{"compound": "CaCuO2", "space_group": "P4/mmm", "method": "r2SCAN", "unit cell volume (Z = 1) [Å³]": 46.51}
{"compound": "Mg2Hf2Pt4Sb3As", "space_group": "C2", "method": "PBEsol", "cell volume V [Å³]": 489.9, "number of formula units Z": 2, "volume per atom [Å³]": 20.41}
{"compound": "trigonal titanium(IV) oxide (TiO2)", "space_group": "P3121, no. 152", "method": "Buckingham (force field)", "cell volume [Å³]": 192.6, "number of atoms in the cell": 9}
{"compound": "monoclinic Cd7Hg8CuO16", "space_group": "C2/m, no. 12", "method": "HSE06", "unit-cell volume [Å³]": 1035, "number of formula units Z": 2}
{"compound": "rhombohedral InPd3Mg3", "space_group": "R-3m, no. 166", "method": "r2SCAN+SOC", "volume of the unit cell (hexagonal axes) [Å³]": 381.0, "number of formula units Z": 3}
{"compound": "τ-manganese aluminum", "method": "PBE", "volume of the conventional unit cell [Å³]": 26.44, "number of atoms in the cell": 2}
{"compound": "monoclinic MnLiNaS2", "space_group": "Cm, no. 8", "method": "r2SCAN", "cell volume [Å³]": 189.2, "number of formula units Z": 2}
{"compound": "orthorhombic NiHfSi2", "space_group": "Pmn21, no. 31", "method": "PET-OMat-S (machine-learned potential)", "conventional cell volume (8 atoms) [Å³]": 113.7}
{"compound": "rhombohedral InB6Sb7", "space_group": "R3, no. 146", "method": "PBEsol", "conventional cell volume (hexagonal axes, 42 atoms) [Å³]": 829.9}
{"compound": "PtCo3", "space_group": "Pm-3m", "method": "HSE06", "unit-cell volume [Å³]": 51.70, "number of atoms in the cell": 4}
{"compound": "Heusler InCu2Sc", "space_group": "Fm-3m, no. 225", "method": "r2SCAN", "cell volume V [Å³]": 257.4, "number of formula units Z": 4}
{"compound": "MoWO6", "space_group": "P4mm", "method": "PBEsol", "cell volume V [Å³]": 111.5, "number of formula units Z": 1}
{"compound": "rhombohedral BiAgLi2F6", "space_group": "R3, no. 146", "method": "r2SCAN", "cell volume V (hexagonal axes) [Å³]": 355.0, "number of formula units Z": 3}
{"compound": "NaLiTa2O6", "space_group": "R32", "method": "SevenNet-l3i5 (machine-learned potential)", "volume of the unit cell (hexagonal axes, 30 atoms) [Å³]": 348.8, "volume per atom [Å³]": 11.63}
{"compound": "rhombohedral NiMnLa2O6", "method": "HSE06", "cell volume V (hexagonal axes) [Å³]": 345.7, "number of atoms in the cell": 30, "volume per atom [Å³]": 11.52}
{"compound": "trigonal InLiSeS", "space_group": "P3m1, no. 156", "method": "r2SCAN", "unit cell volume (4 atoms) [Å³]": 88.24}